{"compound": "monoclinic hafnium oxide", "space_group": "P21/c", "system": "Si substitutional on Hf", "method": "r2SCAN with HSE06 band edges", "remark": "further charges may be stable", "charge-state transition level (0/-) referenced to the VBM [eV]": 4.42, "charge-state transition level (0/-) under the CBM [eV]": 1.27, "charge-state transition level (-/2-) referenced to the VBM [eV]": 4.91}
{"compound": "LaSTeTl", "space_group": "R3m", "method": "PBEsol", "maximum zone-centre vibrational frequency of the computational cell [cm-1]": 214.6}
{"compound": "AsPd8Y2", "space_group": "P4/mmm", "method": "r2SCAN", "B_0 [GPa]": 143}
{"compound": "single-layer GaSe in contact with PdTe2", "method": "r2SCAN+rVV10", "unrelaxed interfacial cleavage energy [J m⁻²]": 0.233, "interlayer spacing at the contact [angstrom]": 3.57, "WF of the contact [eV]": 4.79, "vacuum level shift on adding the 2D layer [eV]": -0.164}
{"compound": "Al2Ga4PSb5", "space_group": "P3m1", "method": "HSE06", "remark": "doubtful: it includes the strain energy of another functional's geometry", "enthalpy of formation [eV per atom]": -0.3}
{"compound": "UB12", "space_group": "Fm-3m", "method": "r2SCAN+rVV10", "G-modulus [GPa]": 235, "E-modulus [GPa]": 528}
{"compound": "FeSiTa", "space_group": "Pnma", "method": "r2SCAN", "% change in a per 1% change in cell volume": 0.29, "percentage b-axis strain at 1% volumetric strain": 0.30, "linear strain along c (%) per 1% increase in volume": 0.41}
{"compound": "GaHgSbTe", "space_group": "R3m", "method": "HSE06 + spin-orbit coupling", "intrinsic conductivity per unit relaxation time (σ/τ) at T = 300 K [×10¹⁸ per Ω m s]": 0.26, "intrinsic conductivity per unit relaxation time (σ/τ) at T = 600 K [×10¹⁸ per Ω m s]": 0.86, "intrinsic conductivity per unit relaxation time (σ/τ) at T = 900 K [×10¹⁸ per Ω m s]": 1.7}
{"compound": "S4SeSn3Te", "system": "isolated sheet", "method": "rSCAN", "calculated minimum direct energy gap [eV]": 1.528}
{"compound": "Ga2Rh3Zr", "space_group": "P-3m1", "method": "r2SCAN", "Zr-site V_zz [×10²¹ V/m²]": -1.60, "EFG asymmetry parameter η at the Zr site": 0.00, "Zr NQCC (absolute value) [MHz]": 6.81, "Zr NQR frequency ν_NQR (highest line) [MHz]": 2.04}
{"compound": "La2O4SiTe", "space_group": "Pbcm", "system": "calculated at 300 K", "method": "r2SCAN", "median heat-carrier MFP [nm]": 14, "median heat-carrier speed [km s⁻¹]": 2.0, "median phonon scattering time for heat-carrying modes [ps]": 7.4}
{"compound": "CrF4Rb", "space_group": "C2/c", "method": "HSE06", "magnitude of the largest Cr magnetic moment within atomic spheres [μB]": 2.40}
{"compound": "GeHfO8Pb2", "space_group": "Immm", "method": "TASK", "average electron effective mass [m_0]": 0.25}
{"compound": "Zr4BS3", "space_group": "Cmmm", "method": "r2SCAN", "average net Bader charge per Zr atom [e]": 1.66, "average net Bader charge per B atom [e]": -2.19, "average net Bader charge per S atom [e]": -1.49}
{"compound": "InLaS3", "space_group": "P21/m", "method": "r2SCAN", "C44 [GPa]": 37.4, "C55 [GPa]": 31.6, "C66 [GPa]": 25.2, "C15 [GPa]": 6.9, "C25 [GPa]": 6.1, "C35 [GPa]": -1.7}
{"compound": "C2SiZr", "space_group": "Pmn21", "method": "PBEsol", "atomic volume [Å³/atom]": 11}